First-principles data

- WPtHg in No. 129: MACE-MPA-0 (machine-learned potential) volume of the conventional unit cell 107.2 Å³, number of atoms in the cell 6
- MgSc$_{2}$O in No. 160: r²SCAN+D3(BJ) volume of the conventional unit cell (hexagonal axes, Z = 3) 204.9 Å³, volume per atom 17.07 Å³
- Ba$_{2}$BiIrO$_{6}$ in No. 225: SevenNet-0 (machine-learned potential) volume of the conventional unit cell 635.2 Å³, number of atoms in the cell 40
- NiPdP$_{2}$S$_{2}$ in No. 4: DFT-r2SCAN volume of the conventional unit cell (12 atoms) 200.9 Å³
- In$_{3}$Ti$_{3}$AlAs$_{7}$ in No. 160: DFT-PBEsol volume of the conventional unit cell (hexagonal axes) 1002 Å³, number of formula units Z 3, volume per atom 23.87 Å³
- HgZn$_{2}$SSe$_{2}$ in No. 156: DFT-r2SCAN volume of the conventional unit cell (6 atoms) 142.1 Å³
- MgCdB$_{4}$C$_{4}$ in No. 10: SOGGA volume of the conventional unit cell (10 atoms) 98.46 Å³
- VNi$_{6}$In in No. 123: MACE-MPA-0 (machine-learned potential) volume of the conventional unit cell (Z = 1) 96.82 Å³, volume per atom 12.10 Å³
- cubic CoZrF$_{6}$: PET-OMat-S (machine-learned potential) volume of the conventional unit cell 539.5 Å³, number of formula units Z 4, volume per atom 16.86 Å³
- TiV$_{2}$NiSi$_{2}$ in No. 166: DFT-PBEsol volume of the conventional unit cell (hexagonal axes) 274.4 Å³, number of atoms in the cell 18
- BaTi$_{2}$O$_{5}$ in No. 5: r²SCAN+rVV10 volume of the conventional unit cell (48 atoms) 605.6 Å³, volume per atom 12.62 Å³
- Li$_{2}$VO$_{2}$N in No. 20: r²SCAN+rVV10 volume of the conventional unit cell (Z = 4) 253.9 Å³, volume per atom 10.58 Å³
- RbZn3ScS5 in R3m: HSEsol volume of the conventional unit cell (hexagonal axes) 630.9 Å³, number of atoms in the cell 30
- TiNi$_{2}$P$_{2}$ in No. 139: optPBE-vdW volume of the conventional unit cell (10 atoms) 126.1 Å³, volume per atom 12.61 Å³
- BaIrO$_{5}$ in No. 2: r²SCAN+rVV10 volume of the conventional unit cell (Z = 2) 189.0 Å³
- IrPt3 in Pmmm: r²SCAN+SOC volume of the conventional unit cell 60.12 Å³, number of formula units Z 1